DFT results

Within DFT (r2SCAN), Zn<sub>6</sub>Au<sub>6</sub>Ca in No. 71 is found to have a Ca 3d projected DOS at the Fermi level (states/eV per Ca atom) of 0.34, an Au 5d projected DOS at the Fermi level (states/eV per Au atom) of 0.052 and a Zn 3d projected DOS at the Fermi level (states/eV per Zn atom) of 0.007.
NiB<sub>2</sub>F<sub>8</sub> in No. 15 was studied in r2SCAN+U+rVV10, where its magnetic moment on the nickel atom equals 1.76 μ_B.
A Ca-on-Mg substitution (10-fold site) in Al<sub>4</sub>Mg<sub>8</sub>Ba in No. 139 (1-in-32 replacement) was studied in DFT (r2SCAN), where its DOS within ~0.4 eV of E<sub>F</sub> equals 0.383 states/eV per atom.
AlTe in No. 194 was studied in r2SCAN+rVV10, where its volume equals 31 Å3/atom.
orthorhombic SrHfO<sub>3</sub>(001) on an orthorhombic BaMgF<sub>4</sub>(010) substrate was studied in r2SCAN+rVV10, where its work of interfacial separation equals 1.01 J/m^2, its shortest interfacial contact distance equals 2.42 Å and its interfacial dipole equals -0.212 eV.
Within DFT (r2SCAN), Ag<sub>4</sub>Sr<sub>3</sub>Ba in No. 6 is found to have a second-order elastic constant C<sub>11</sub> of 40.7 GPa, a second-order elastic constant C<sub>12</sub> of 22.5 GPa, a second-order elastic constant C<sub>13</sub> of 17.9 GPa, a second-order elastic constant C<sub>22</sub> of 48.5 GPa, a second-order elastic constant C<sub>23</sub> of 23.8 GPa and a second-order elastic constant C<sub>33</sub> of 42.0 GPa.
When unstrained HfB2 (P6/mmm) is measured, the band gap is 0 eV (a metal, no gap). AlB2-type HfB<sub>2</sub> (-3% [11-20] uniaxial strain) was studied in hybrid DFT (HSE06), where its theoretical bandgap energy equals 0.0 eV.
Within r2SCAN+U, a neutral O vacancy defect in SnMnZnO<sub>4</sub> in No. 91 (O-rich growth conditions) is found to have a defect formation enthalpy ΔH<sub>f</sub> of 4.4 eV.
fcc Cu(110) on a hexagonal NaO(10-10) substrate was studied in r2SCAN+rVV10, where its shortest interfacial contact distance equals 1.94 Å and its interfacial dipole equals 2.38 eV.
Within r2SCAN+rVV10, SnZrSeS<sub>2</sub> in No. 62 is found to have a magnetic moment of 0.0 μ_B/atom.
C11H12O5 in P1 was studied in hybrid DFT (HSE06), where its theoretical E<sub>g</sub> (direct) equals 4.60 eV and its theoretical band-gap energy (incl. SOC) equals 4.59 eV.
A Zr-on-Y substitution in YSr<sub>2</sub>SbO<sub>6</sub> in No. 14 was studied in r2SCAN with HSE06 band edges (remark: further charges may be stable), where its unpaired-electron count n<sub>unp</sub> at a net charge of +1 equals 0.00 and its unpaired-electron count n<sub>unp</sub> at a net charge of 0 equals 1.
Cr2W3O12 in R-3 was studied in r2SCAN+U, where its electron effective mass m<sub>n</sub>* (density of states) equals 19 m_e, its CB effective density of states at 300 K equals 2e+21 cm^-3, its splitting between the lowest CB and the next like-spin CB equals 0.00 eV, its hole effective mass m<sub>p</sub>* equals 45 m_e, its hole density-of-states effective mass equals 19 m_e and its effective DOS N<sub>v</sub> (T = 300 K) equals 2.2e+21 cm^-3.
NaMo6Cl13 in P-1 was studied in r2SCAN+U+rVV10, where its energy separation ΔE to the next valence band equals 0.00 eV.
ZrMgO<sub>3</sub> in No. 161 was studied in MS-B86bl (remark: doubtful), where its orientationally averaged effective hole mass (harmonic average) equals 2.983 m_e.
Within HLE17, Ti<sub>2</sub>ZnMg<sub>3</sub>O<sub>8</sub> in No. 166 is found to have an orientationally averaged effective hole mass (harmonic average) of 1.788 m_e.
A random solid solution of Cr<sub>0.25</sub>Bi<sub>1.75</sub>Te<sub>3</sub> in No. 166 was studied in hybrid DFT (HSE06), where its theoretical bandgap energy equals 0.8 eV.
Within hybrid DFT (HSE06), a neutral Ta vacancy defect (site 1 of 2) in NbTaN<sub>2</sub> in No. 189 (36-atom supercell) is found to have a DOS within ~0.4 eV of E<sub>F</sub> of 0.128 states/eV per atom.
MgSbAsO<sub>6</sub> in No. 163 was studied in DFT (r2SCAN), where its E<sub>hull</sub> equals 51 meV atom⁻¹, its cohesive energy equals 4.50 eV atom⁻¹, its crystal density equals 5.42 g/cc and its E<sub>form</sub> (SOC) equals -1.806 eV atom⁻¹.
RbKCdSn in Amm2 was studied in DFT (r2SCAN), where its volume equals 40 Å3/atom.
Zn<sub>11</sub>AgSc in No. 12 was studied in DFT (r2SCAN), where its hyperbolic bandwidth equals 0.00 eV and its absorptive part ε<sub>2</sub> of the interband dielectric function averaged from 800 to 2500 nm equals 43.
Within r2SCAN+rVV10, NiTlSbS<sub>3</sub> in No. 11 is found to have a hole effective mass along the b axis of 0.65 m_e, an effective mass of holes at an angle of 7° to [101] of 3.1 m_e and an effective mass of holes at an angle of 6° to [10−1] of 21 m_e.
AlNi<sub>4</sub>Fe<sub>3</sub> in No. 139 was studied in DFT (r2SCAN), where its compression modulus equals 185 GPa.
Within DFT (PBEsol), ordered K0.75Rb0.25I in Cmmm is found to have an E<sub>form</sub> of -1.6 eV atom⁻¹.
Y2MgRhO6 in R3 was studied in DFT (r2SCAN), where its electron occupation of the 4d subshell per yttrium atom equals 1.2, its occupied Y 4d band centre relative to the VBM equals -3.74 eV, its electron occupation of the 4d subshell per rhodium atom equals 6.9, its occupied Rh 4d band centre relative to the VBM equals -3.40 eV, its electron occupation of the 2p subshell per oxygen atom equals 5.0 and its occupied O 2p band centre relative to the VBM equals -3.25 eV.
HgAg<sub>2</sub>GeTeS<sub>3</sub> in No. 8 was studied in r2SCAN + SOC (remark: The undoped crystal's own electrons and holes change the coefficient by 10 μV/K or more up to 10¹⁸ per cm³ at 300 K, up to 10¹⁹ at 600 K and up to 10²⁰ at 900 K, and the second set's often at heavier doping and lower temperature too. Those values, of which some even have their sign reversed, hang on the gap, and on giving electrons and holes the same relaxation time. r2SCAN usually makes a gap too narrow. HSE06 gives these bands a gap of 0.80 eV), where its ratio of electrical conductivity to relaxation time along the highest-conductivity axis at 300 K without doping equals 0.014 ×10¹⁸ per Ω m s, its ratio of electrical conductivity to relaxation time along the highest-conductivity axis at 600 K without doping equals 0.47 ×10¹⁸ per Ω m s, its ratio of electrical conductivity to relaxation time along the highest-conductivity axis at 900 K without doping equals 1.8 ×10¹⁸ per Ω m s, its undoped σ/τ along the second-best conducting axis at 300 K equals 0.011 ×10¹⁸ per Ω m s, its undoped σ/τ along the second-best conducting axis at 600 K equals 0.36 ×10¹⁸ per Ω m s and its undoped σ/τ along the second-best conducting axis at 900 K equals 1.4 ×10¹⁸ per Ω m s.
hexagonal Cd(10-10) on a hexagonal InN(11-20) substrate was studied in r2SCAN+rVV10 (remark: this method failed a lab check: work of separation), where its work of interfacial separation equals 1.57 J/m^2.
Ga<sub>4</sub>Ti<sub>2</sub>Y in No. 139 was studied in DFT (r2SCAN), where its optical reflectivity R at 450 nm equals 48 %, its optical reflectivity R at 550 nm equals 49 %, its optical reflectivity R at 633 nm equals 52 % and its optical reflectivity R at 650 nm equals 53 %.
Sc<sub>4</sub>SiTeSe<sub>2</sub> in No. 10 was studied in hybrid DFT (HSE06), where its theoretical bandgap energy equals 0.0 eV.
Within vdW-DF3-opt1, K2GaH5 in P4/mmm is found to have a single-crystal elastic constant C13 of 13.32 GPa, a single-crystal elastic constant C33 of 67.48 GPa, a single-crystal elastic constant C44 of 18.57 GPa, a ν (Hill average) of 0.214, a speed of sound (longitudinal, polycrystalline) of 4.532 km s⁻¹ and a transverse sound velocity v<sub>t</sub> of the polycrystalline aggregate of 2.734 km s⁻¹.
Within DFT (r2SCAN), AlNb<sub>4</sub>C<sub>3</sub> in No. 194 is found to have an electron occupation of the 4d subshell per niobium atom of 4.0, an occupied Nb 4d band centre relative to E<sub>F</sub> of -3.98 eV, an electron occupation of the 3p subshell per aluminum atom of 2.1, an occupied Al 3p band centre relative to E<sub>F</sub> of -3.24 eV, an electron occupation of the 2p subshell per carbon atom of 3.2 and an occupied C 2p band centre relative to E<sub>F</sub> of -4.82 eV.
Sc<sub>4</sub>Si<sub>2</sub>N in No. 55 was studied in DFT (PBEsol), where its E<sub>form</sub> equals -1.0 eV atom⁻¹.